When Al2 Au3 Pd4 [C2/m] is calculated with r2SCAN, the average Bader volume of Pd is 17.5 Å³, the average Bader volume of Au is 18.7 Å³ and the average Bader volume of Al is 7.1 Å³.
We ran r2SCAN+rVV10 on RbAgCuBr6 [Cm] and found that its E$_{form}$ is -0.68 eV/atom.
We ran r2SCAN+rVV10 on Rb1 S3 Sb1 [P2$_{1}$] and found that its n-type DOS effective mass is 0.85 m₀, its conduction band effective density of states N$_{c}$ at 300 K is 2e+19 per cm³, its energy separation to the next conduction band is 0.61 eV, its hole effective mass m$_{h}$* is 1.7 m₀, its valence-band density-of-states effective mass is 3.1 m₀ and its effective density of states at the valence band edge at 300 K is 1.3e+20 per cm³.
When Cu1 K2 Se4 V1 [Fddd] is calculated with r2SCAN+rVV10, the calculated E$_{gap}$ is 0.73 eV.
We ran r2SCAN on Mo2 Si5 Ti4 [Ibam] and found that its volume is 14.5 Å³/atom.
We ran r2SCAN+rVV10 on the (11-23) surface of ArXe35 [P-6m2] and found that its E$_{surf}$ is 0.07 J m⁻².
We ran HSE06+SOC on ZnIn3AsTe4 [P1] and found that its Seebeck coefficient along the most conductive principal axis at 600 K without doping is -635 uV/K, its Seebeck coefficient along the most conductive principal axis at 900 K without doping is -429 uV/K, its thermoelectric power of the undoped crystal along its second-best conducting axis at 600 K is -661 uV/K, its thermoelectric power of the undoped crystal along its second-best conducting axis at 900 K is -393 uV/K, its Seebeck coeff. (intrinsic, 3rd most conductive direction, 600 K) is -593 uV/K and its Seebeck coeff. (intrinsic, 3rd most conductive direction, 900 K) is -353 uV/K.
When the RbMnF$_{4}$·H$_{2}$O(11$\bar{1}$) surface [C2/c] (outermost layer H, subsurface Rb, from the bulk band edges) is calculated with r2SCAN+U, the E$_{vac}$ − E$_{VBM}$ is 5.49 eV.
We ran SCAN+rVV10 on S substituting for Se in a sheet of MgPSe3 (1 in 24) and found that its E$_{vac}$ − E$_{VBM}$ is 6.29 eV.
We ran r2SCAN+rVV10 on Ag2 Br6 K1 Y1 [R3] and found that its occupation n_3p per K atom is 6.0, its K 3p-band center vs. VBM (occupied states) is -12.84 eV, its occupation n_4d per Ag atom is 9.9, its Ag 4d-band center vs. VBM (occupied states) is -2.31 eV, its occupation n_4d per Y atom is 1.6 and its occupation n_4p per Br atom is 5.5.
When Co4 Ir1 Ti1 [F$\bar{4}$3m] is calculated with r2SCAN, the volume is 12.1 Å³/atom.
When the Cd2 Li1(22$\bar{4}$3) surface [P6$_{2}$22] is calculated with r2SCAN, the E$_{surf}$ is 0.62 J m⁻².